Calculated properties

At the r2SCAN+rVV10 level, Tl2B2S5 (space group Cmcm) shows an energy above the convex hull of 8 meV per atom, a cohesive energy of 4.13 eV atom⁻¹, a volumetric mass density of 4.62 g/cm³ and a formation energy with SOC of -0.462 eV atom⁻¹.

According to LDA, tetragonal Ni5SiAs (space group P4/mmm, no. 123) (-1% strain applied along the [001] axis) has a D(E) averaged from about 0.2 eV below to about 0.2 eV above E_F of 0.592 states/eV per atom.

At the r2SCAN level, monoclinic SmLaNa2S4 (space group P2/m, no. 10) shows a volume per atom of 24.6 Å³/atom.

According to r2SCAN, trigonal GaMnMoN (space group P-3m1, no. 164) has a modulus of elasticity in shear of 68.7 GPa, an elastic modulus of 180 GPa, a lateral contraction ratio ν of 0.31, a volumetric mass density of 7.99 g/cm³, a bulk modulus of 160 GPa and a universal anisotropic index of 0.36.